{"compound": "Na4U3TiN8 (sodium uranium titanium nitride)", "space_group": "C2", "method": "DFT-r2SCAN", "m_e* [m_e]": 12.00}
{"compound": "TmPaGe2O8", "space_group": "I-4m2", "method": "DFT-r2SCAN", "m_e* [m_e]": 35.00}
{"compound": "AcBrCl2", "space_group": "Pm", "method": "r2SCAN+rVV10", "m_e* [m_e]": 0.81}
{"compound": "Cd5S2Se2Te", "space_group": "Imm2", "method": "r2SCAN+rVV10", "m_e* [m_e]": 0.11}